Computed values

## gamma′-Ni₄N, (001) in-plane biaxial strain of -2.4%
PBEsol+DMFT results
coefficient of the T-linear term in the electronic heat capacity: 27.105 mJ/(mol K²)

## Rh2Pd3 (space group R-3m)
PBEsol+DMFT results
coefficient of the T-linear term in the electronic heat capacity: 22.360 mJ/(mol K²)

## hexagonal CrC₂ (space group P6/mmm, No. 191), constrained to the CrB₂ lattice
PBEsol+DMFT results
coefficient of the T-linear term in the electronic heat capacity: 23.091 mJ/(mol K²)

## cubic TiAl₃
PBEsol+DMFT results
coefficient of the T-linear term in the electronic heat capacity: 6.092 mJ/(mol K²)

## Mo3ZrSe8 (space group P-3m1), on the lattice of Hf3ZrSe8
PBEsol+DMFT results
coefficient of the T-linear term in the electronic heat capacity: 28.61 mJ/(mol K²)

## rhombohedral PdAu₆ (space group R3̄m, No. 166)
PBEsol+DMFT results
coefficient of the T-linear term in the electronic heat capacity: 4.858 mJ/(mol K²)

## orthorhombic RuN₂ (space group Pnnm, No. 58)
PBEsol+DMFT results
coefficient of the T-linear term in the electronic heat capacity: 3.873 mJ/(mol K²)

## trigonal CoAu₃Sn₄ (space group P3̄m1, No. 164)
PBEsol+DMFT results
coefficient of the T-linear term in the electronic heat capacity: 9.768 mJ/(mol K²)

## monoclinic Mn₅C₂ (space group C2/c, No. 15)
PBEsol+DMFT results
coefficient of the T-linear term in the electronic heat capacity: 28.427 mJ/(mol K²)

## orthorhombic SrCaMn₄P₄ (space group Cmmm, No. 65)
PBEsol+DMFT results
coefficient of the T-linear term in the electronic heat capacity: 93.25 mJ/(mol K²)

## hexagonal V₂GaC (space group P6₃/mmc, No. 194), (0001) in-plane biaxial strain of +1%
PBEsol+DMFT results
coefficient of the T-linear term in the electronic heat capacity: 6.552 mJ/(mol K²)

## orthorhombic Co₅PdAl₆ (space group Cmmm, No. 65)
PBEsol+DMFT results
coefficient of the T-linear term in the electronic heat capacity: 33.92 mJ/(mol K²)

## rhombohedral RuCoNi₂Si₈ (space group R3̄m, No. 166), at 9 gigapascals
PBEsol+DMFT results
coefficient of the T-linear term in the electronic heat capacity: 6.70 mJ/(mol K²)

## tetragonal LaRu₂GeP (space group I4mm, No. 107)
PBEsol+DMFT results
coefficient of the T-linear term in the electronic heat capacity: 5.175 mJ/(mol K²)

## Ta4Mo, (001) film, about 8 Å thick ({100} on the underlying cubic axes), with Zr for the outermost Ta
PBEsol+DMFT results
coefficient of the T-linear term in the electronic heat capacity: 16.455 mJ/(mol K²)

## monoclinic Ti₂WMoSe₈ (space group Cm, No. 8)
PBEsol+DMFT results
coefficient of the T-linear term in the electronic heat capacity: 18.16 mJ/(mol K²)